Calculated properties

HSE06 with r²SCAN's spin-orbit shift gives an In2Se3-oct/MoO3 heterobilayer (remark: unreliable, as it has next to no gap) a computed lower sheet's gap of 3.037 eV and a computed upper sheet's gap of 1.504 eV.
r²SCAN with spin-orbit coupling in second variation gives tetragonal YMn2Si2 (#139) an orbital moment of the most magnetic atom in r2SCAN of 0.015 μB.
r2SCAN predicts that Sn5S4Se (I4/mmm) (on the lattice of Pb5S4Se) has a mean distance to the nearest neighbour of 2.759 Å and a mean distance from the Sn site to its 6 nearest neighbours of 3.009 Å.
r²SCAN+rVV10 predicts that orthorhombic C12H12Br2CdN4O6 (#43) has a bulk over shear modulus of 2.81, a longitudinal sound speed of 3.11 km/s, a transverse sound speed of 1.53 km/s, a mean sound speed of 1.72 km/s, a Debye temperature of 226 K and a minimum lattice thermal conductivity of 0.67 W/(m K).
r2SCAN gives orthorhombic ordered Ti7Ta0.5Nb0.5 (#38) a mean Bader charge (Ti) of 0.23 e, a mean Bader charge (Ta) of -1.86 e and a mean Bader charge (Nb) of -1.32 e.
MACE-MPA-0 (machine-learned potential) gives orthorhombic Cr4FeIr4 (#44) a formation energy of -0.06 eV/atom.
r²SCAN with HSE06's opening predicts that a-SiO2/largely crystalline HfO2 with a layer of (Ga,C)O_x, Ga:C = 75:25 (remark: a learned potential made the glass) has a computed slab gap of 4.920 eV.
r²SCAN with HSE06 band edges predicts that AlGaSb2(001) with a TaIr overlayer (remark: this method failed its lab check) has an electron barrier of 0.54 eV and a hole barrier of 0.31 eV.
r2SCAN predicts that the tetragonal Ta4GeB (100) surface (#124) has a surface energy of 2.67 J/m2.
r2SCAN predicts that Y4InSnN2 (P-6m2) has a formation energy of -1.25 eV/atom.
r²SCAN+rVV10 predicts that tetragonal La2CoZnSb (#123) has a states at the Fermi level per eV per atom of its element (La 5d) of 0.44, a states at the Fermi level per eV per atom of its element (La 4f) of 0.057, a states at the Fermi level per eV per atom of its element (Co 3d) of 0.17, a states at the Fermi level per eV per atom of its element (Zn 3d) of 0.009, a states at the Fermi level per eV per atom of its element (Sb 5s) of 0.006 and a states at the Fermi level per eV per atom of its element (Sb 5p) of 0.11.
r²SCAN+U gives tetragonal Sr2MnPtO6 (#87) an interband ε2 (3 eV) of 3.4 and an interband ε2 (5 eV) of 4.2.